1. tetragonal MoSi2(001)/half-Heusler YNiSb(100) stack: r²SCAN+rVV10 minimum distance across the interface d_min 2.17 angstrom, interface dipole 1.05 eV
2. Hf3Pd2Al4 in C2/m: r2SCAN meta-GGA N(E_F) 0.57 per eV per atom
3. crystalline W3AlN4 on top of a-Al2O3: r²SCAN with HSE06 band edges (remark: a learned potential made the glass; doubtful) Schottky barrier Φ_p 4.148 eV
4. W2MoTe2Se4 in P3m1: r²SCAN+rVV10 energy above the convex hull 66 meV per atom, E_coh 4.74 eV per atom, density ρ 8.34 g/cm³, spin-orbit-corrected formation energy per atom -0.426 eV per atom